DFT results

According to r2SCAN + spin-orbit coupling, AlMnSi [#107] (remark: The undoped crystal's own electrons and holes change the coefficient by 10 μV/K or more up to 10¹⁸ per cm³ at 600 K and up to 10¹⁹ at 900 K, and the second set's often at heavier doping and lower temperature too. Those values, of which some even have their sign reversed, hang on the gap, and on giving electrons and holes the same relaxation time. HSE06 gives these bands a gap of 2.00 eV) has a thermoelectric power of the undoped crystal at 600 K of -80 μV/K and a thermoelectric power of the undoped crystal at 900 K of -108 μV/K.
According to HSE06, Sr2NiTiO5 [P4/mmm] has a calculated Eg^dir of 3.41 eV and a calculated fundamental gap including spin–orbit effects of 3.37 eV.
According to HSE06, an O-for-As substitution next to an In-for-Ga substitution in cubic GaAs has a net magnetic moment of the defect with charge +1 of 0 Bohr magnetons and a net magnetic moment of the defect with charge -1 of 0 Bohr magnetons.
According to r2SCAN, In₃RhLa₃Ge₂ [#189] has a maximum ρλ over the transport axes of 55.7 ×10⁻¹⁶ Ω m².
According to r2SCAN, MgPt9Zn2 [P4/mmm] has a platinum 5d density of states at the Fermi energy per eV per platinum atom of 0.90 and a zinc 3d density of states at the Fermi energy per eV per zinc atom of 0.023.
According to r2SCAN, Ti2Fe2Ir2ZnAl [P-4m2] has a net magnetic moment μ of 0.17 μB per atom.
According to r2SCAN + spin-orbit coupling, hole-type charge carriers in CuAgS [#63] (remark: The undoped crystal's own electrons and holes change the coefficient by 10 μV/K or more up to 10¹⁹ per cm³ at 600 K and up to 10²⁰ at 900 K, and the second set's often at heavier doping and lower temperature too. Those values, of which some even have their sign reversed, hang on the gap, and on giving electrons and holes the same relaxation time. r2SCAN usually makes a gap too narrow. HSE06 gives these bands a gap of 1.03 eV) has a largest ratio of power factor to scattering time at 300 K of 8.4 ×10¹⁰ W/(m K² s).
According to r2SCAN, TiFeRuRh [F-43m] has an unscreened Drude plasma frequency ħω_p of 3.50 eV, a position of the lowest plasmon resonance of 9.96 eV, a percentage of solar radiation absorbed by an opaque slab of 41 %, a visible transmittance T_vis at a film thickness of 10 nm of 12 % and a mean ε2 over 800–2500 nm (interband only, no Drude term) of 36.
According to r2SCAN, ErNiP [P63/mmc] has a closest Ni–P contact distance of 2.23 Å, a closest Er–Ni contact distance of 2.88 Å and a closest Er–P contact distance of 2.90 Å.
According to r2SCAN, ordered CaZr₀.₅Ti₀.₅SiO₅ [#2] (temperature: 300 K) has a frequency ω at which the normalized cumulative κL reaches 50% of 92 cm^-1 and a frequency ω at which the normalized cumulative κL reaches 90% of 491 cm^-1.
According to r2SCAN, W3Mn [Pm-3n] has a per-atom electron population of the occupied W(5d) states of 5.0, an occupied W 5d band centre relative to EF of -2.84 eV, a per-atom electron population of the occupied Mn(3d) states of 5.7 and an occupied Mn 3d band centre relative to EF of -2.45 eV.
According to HSE06 + spin-orbit coupling, conduction-band electrons in IrSnS [#14] has a S at carrier concentration 1e+18 cm⁻³ and T = 300 K of -487 μV/K, a S at carrier concentration 1e+19 cm⁻³ and T = 300 K of -298 μV/K, a S at carrier concentration 1e+20 cm⁻³ and T = 300 K of -143 μV/K and a S at carrier concentration 1e+21 cm⁻³ and T = 300 K of -47 μV/K.